{"compound": "C3 Ca3 Co1 N3", "space_group": "#176", "method": "r2SCAN meta-GGA", "heat capacity at 50 K and constant volume [J/(mol K)]": 35, "heat capacity at 100 K and constant volume [J/(mol K)]": 89, "heat capacity at 200 K and constant volume [J/(mol K)]": 149, "heat capacity at 298 K and constant volume [J/(mol K)]": 180, "heat capacity at 600 K and constant volume [J/(mol K)]": 218, "heat capacity at 1000 K and constant volume [J/(mol K)]": 235}
{"compound": "Ag1 Rh1 Zr4", "space_group": "#65", "method": "r2SCAN meta-GGA", "energy above hull (E_hull) [meV/atom]": 27, "cohesive energy [eV/atom]": 5.50, "total DOS at the Fermi energy [per eV per atom]": 0.49, "γ_bare [mJ/(mol K²)]": 6.96, "mass per unit volume [g/cm³]": 7.90}
{"compound": "glassy Ge₀.₁₅Te₀.₅S₀.₃₅", "method": "r²SCAN+rVV10", "remark": "a learned potential made the glass; the alloy has partly unmixed", "vibrational contribution to the entropy at room temperature [k_B per atom]": 4.97, "phonon zero-point energy [meV/atom]": 29.1}
{"compound": "Al1 Ni5", "space_group": "#65", "method": "PBEsol+DMFT", "Sommerfeld coefficient γ [mJ/(mol K²)]": 43.482}
{"compound": "Ca1 O1 Rh1", "space_group": "#131", "method": "PBEsol+DMFT", "Sommerfeld coefficient γ [mJ/(mol K²)]": 12.492}
{"compound": "B3 Ni1 Ta3", "space_group": "#63", "method": "r2SCAN meta-GGA", "energy above hull (E_hull) [meV/atom]": 20, "cohesive energy [eV/atom]": 7.50, "total DOS at the Fermi energy [per eV per atom]": 0.47, "γ_bare [mJ/(mol K²)]": 7.70, "mass per unit volume [g/cm³]": 13.59, "formation energy with SOC [eV/atom]": -0.774}
{"compound": "half-Heusler FeTiTe", "method": "r2SCAN meta-GGA", "heat capacity at 50 K and constant volume [J/(mol K)]": 11.4, "heat capacity at 100 K and constant volume [J/(mol K)]": 36.3, "heat capacity at 200 K and constant volume [J/(mol K)]": 60.6, "heat capacity at 298 K and constant volume [J/(mol K)]": 67.8, "heat capacity at 600 K and constant volume [J/(mol K)]": 72.9, "heat capacity at 1000 K and constant volume [J/(mol K)]": 74.1}
{"compound": "Al4 Co2 Ni1 Ru1", "space_group": "#123", "method": "PBEsol+DMFT", "Sommerfeld coefficient γ [mJ/(mol K²)]": 14.416}
{"compound": "Nb2Ru5SnB2", "space_group": "P4/mbm", "method": "r2SCAN meta-GGA", "energy above hull (E_hull) [meV/atom]": 0.0, "cohesive energy [eV/atom]": 6.47, "total DOS at the Fermi energy [per eV per atom]": 0.32, "γ_bare [mJ/(mol K²)]": 7.5, "mass per unit volume [g/cm³]": 10.32, "formation energy with SOC [eV/atom]": -0.467}
{"compound": "Bi1 C1 Sc2", "space_group": "#194", "method": "r2SCAN meta-GGA", "energy above hull (E_hull) [meV/atom]": 0.0, "cohesive energy [eV/atom]": 5.27, "total DOS at the Fermi energy [per eV per atom]": 0.28, "γ_bare [mJ/(mol K²)]": 2.60, "mass per unit volume [g/cm³]": 6.86, "formation energy with SOC [eV/atom]": -0.767}
{"compound": "Ag1 Ga1 S3 Zn1", "space_group": "#8", "method": "r2SCAN meta-GGA", "heat capacity at 50 K and constant volume [J/(mol K)]": 44.4, "heat capacity at 100 K and constant volume [J/(mol K)]": 82.2, "heat capacity at 200 K and constant volume [J/(mol K)]": 122.4, "heat capacity at 298 K and constant volume [J/(mol K)]": 135.6, "heat capacity at 600 K and constant volume [J/(mol K)]": 145.8, "heat capacity at 1000 K and constant volume [J/(mol K)]": 148.2}
{"compound": "Li1 Mn1 O6 Pb2", "space_group": "#146", "method": "r2SCAN meta-GGA", "energy above hull (E_hull) [meV/atom]": 64, "cohesive energy [eV/atom]": 4.24, "total DOS at the Fermi energy [per eV per atom]": 0.10, "γ_bare [mJ/(mol K²)]": 2.4, "mass per unit volume [g/cm³]": 7.99, "formation energy with SOC [eV/atom]": -1.435}